Computed values

We ran PET-MAD-S 1.6 (machine-learned potential) on ordered Sn0.1Ge0.3Si0.6 (#119) (-2% axial strain in the [110] direction) and found that its wavenumber of the lowest-lying optical phonon at the Brillouin zone centre (negative if imaginary) is 67.13 1/cm.

When C14H26NiO6 (P-1) is calculated with r2SCAN+rVV10, the effective DOS N_v (T = 300 K) is 6.2e+20 cm⁻³, the ΔE to next VB (same spin) is 0.54 eV and the energy separation between the spin-up and spin-down valence-band maxima is 0.34 eV.

We ran r2SCAN+rVV10 on the interface between K(110) and LaAlO3(11−20) (rhombohedral perovskite structure) (remark: this method failed a lab check: a work of adhesion's change between two substrates) and found that its reversible work per unit area to separate the interface into two free surfaces is 0.50 J/m^2, its adhesion work (no more than twice the surface energy of the metal) is 0.26 J/m^2 and its contact angle is 0 degrees.

When Ti4Ni5Zn (#123) is calculated with r2SCAN, the incompressibility is 172 GPa.

When CaRh3Si2 (#74) is calculated with r2SCAN, the shortest Rh–Si distance is 2.39 angstrom and the shortest Ca–Rh distance is 3.11 angstrom.

We ran r2SCAN+U on K2FePt2O6 (#12) and found that its absolute value of the spin moment μ_S at the Fe site (SOC included) is 3.49 μ_B.

We ran r2SCAN on V_O^{0} in wülfingite (zinc hydroxide) (4a site (0.12, 0.62, 0.58), O-rich conditions) and found that its E_f (unrelaxed) is 5.63 eV and its net moment change is 0.0 μ_B.

We ran r2SCAN on MnPt6Ge (#123) and found that its shortest Mn–Pt distance is 2.77 angstrom, its shortest Pt–Ge distance is 2.77 angstrom and its shortest Pt–Pt bond length is 2.77 angstrom.